WMoSSe3 (Pm)
functional: mBJ
direction-averaged hole mass m_h (harmonic mean): 0.917 m0

CdHgSi2P4 (I-4)
functional: DFT-PBEsol
direction-averaged hole mass m_h (harmonic mean): 0.243 m0

CdZn4Se3Te2 (Cm), +1.6% biaxial strain in the (001) plane, other dimensions held
functional: DFT (LDA)
remark: doubtful
direction-averaged hole mass m_h (harmonic mean): 0.134 m0

CdMgO2 (I-42d)
functional: DFT-PBEsol
direction-averaged hole mass m_h (harmonic mean): 0.810 m0

CO2 (P42/mnm)
functional: rVV10
remark: doubtful
direction-averaged hole mass m_h (harmonic mean): 3.192 m0

P3Cl14Br (I4/m), -2% strain applied along the [110] axis
functional: DFT-PBEsol
remark: doubtful
direction-averaged hole mass m_h (harmonic mean): 3.710 m0

Ge2Bi2Se5 (Cm)
functional: DFT-r2SCAN
direction-averaged hole mass m_h (harmonic mean): 0.387 m0

Be2CuScTe4 (I-42m)
functional: DFT-r2SCAN
direction-averaged hole mass m_h (harmonic mean): 0.740 m0
G_Hill: 19.33 GPa
Young's modulus E in the Hill approximation: 51.74 GPa
C11: 68.27 GPa
C12: 40.21 GPa

CsK2AgO2 (I4/mmm)
functional: DFT-PBEsol
direction-averaged hole mass m_h (harmonic mean): 2.247 m0
G_Hill: 10.78 GPa
Young's modulus E in the Hill approximation: 29.09 GPa
C11: 55.25 GPa
C12: 12.56 GPa

Sc2AlInS6 (Cm)
functional: r²SCAN+D3(BJ)
direction-averaged hole mass m_h (harmonic mean): 0.722 m0

InSbF6 (C2/m)
functional: MGGAC
remark: doubtful
direction-averaged hole mass m_h (harmonic mean): 1.319 m0

GaAl4Sb5 (I-4m2)
functional: HLE16
direction-averaged hole mass m_h (harmonic mean): 0.190 m0